Calculated properties

DFT-r2SCAN predicts that hexagonal FeNiGe has a magnetic moment per formula unit of 0.00 μB.